formula & symmetry & theory & result \\
\hline
Sc2CdSe4 & Fd-3m & r2SCAN & volume of the conventional unit cell 1434 Å³; number of atoms in the cell 56 \\
LaPdGa$_{6}$ & P4/mmm & r2SCAN & volume of the conventional unit cell 151.9 Å³; number of formula units Z 1 \\
CuHgCdTe$_{3}$ & C2/m & r2SCAN+rVV10 & volume of the conventional unit cell 718.6 Å³; number of formula units Z 4 \\
CaCu5-type LaNi5 & P6/mmm & vdW-DF-cx & volume of the conventional unit cell 82.74 Å³; number of formula units Z 1 \\
BaY$_{2}$ZnS$_{5}$ & I4/mcm & r2SCAN & volume of the conventional unit cell 801.4 Å³; number of formula units Z 4 \\
strontium hydride & Fm$\bar{3}$m & PBE & volume of the conventional unit cell 202.3 Å³; number of formula units Z 4; volume per atom 16.86 Å³ \\
Hf$_{3}$TiO$_{8}$ & I$\bar{4}$2m & SevenNet-l3i5+D3(BJ) (machine-learned potential) & volume of the conventional unit cell 260.3 Å³; number of formula units Z 2 \\
ordered Cd$_{0.2}$Zn$_{0.8}$S & R3m & BLYP & volume of the conventional unit cell (hexagonal axes, 30 atoms) 683.3 Å³ \\
SnSi$_{2}$Ge$_{3}$ & Cc & MACE-MPA-0 (machine-learned potential) & volume of the conventional unit cell 572.7 Å³; number of formula units Z 4 \\
WVSeTe$_{3}$ & P3m1 & rev-vdW-DF2 & volume of the conventional unit cell 144.0 Å³; number of atoms in the cell 6; volume per atom 24.00 Å³ \\
Y$_{2}$Ni$_{4}$GaGe$_{3}$ & P$\bar{4}$m2 & r2SCAN+rVV10 & volume of the conventional unit cell (10 atoms) 155.9 Å³; volume per atom 15.59 Å³ \\
CsPu2Cl6 & C2/m & r2SCAN+rVV10 & volume of the conventional unit cell 660.6 Å³; number of atoms in the cell 18 \\
Cs$_{6}$C$_{32}$Te$_{9}$ & Pmm2 & r2SCAN+rVV10 & volume of the conventional unit cell 992.6 Å³; number of atoms in the cell 47; volume per atom 21.12 Å³ \\
stannite copper zinc germanium selenide & I$\bar{4}$2m & PBEsol & volume of the conventional unit cell 343.4 Å³; number of formula units Z 2 \\
Ca$_{4}$AuZn & P4/mmm & optB88-vdW & volume of the conventional unit cell (6 atoms) 177.4 Å³ \\
Ge$_{6}$As$_{4}$SbP & Cm & PET-OMat-S+D3(BJ) (machine-learned potential) & volume of the conventional unit cell (24 atoms) 550.8 Å³ \\
Cd2Zn4S2Te3Se & C2 & PET-OMat-S (machine-learned potential) & volume of the conventional unit cell 586.5 Å³; number of formula units Z 2; volume per atom 24.44 Å³ \\
normal spinel Mg2SnO4 & Fd-3m & LAK & volume of the conventional unit cell 636.5 Å³; number of atoms in the cell 56; volume per atom 11.37 Å³ \\
LiRhSe2 & P-3m1 & r2SCAN & volume of the conventional unit cell 72.00 Å³; number of atoms in the cell 4; volume per atom 18.00 Å³ \\
Pb2TiHfO6 & I4mm & PBE & volume of the conventional unit cell (20 atoms) 273.0 Å³ \\
K$_{2}$(CO$_{2}$)(C$_{2}$O$_{4}$) & C2/c & HSE06 & volume of the conventional unit cell 819.7 Å³; number of atoms in the cell 44 \\
MnMo2O6 & P42/mnm & r2SCAN+U & volume of the conventional unit cell 205.6 Å³; number of formula units Z 2 \\
CrB-type YCo & Cmcm & MS-PBEl & volume of the conventional unit cell 161.3 Å³; number of atoms in the cell 8 \\
PbCuI3 & R-3 & r2SCAN+rVV10 & volume of the conventional unit cell (hexagonal axes, Z = 6) 1096 Å³ \\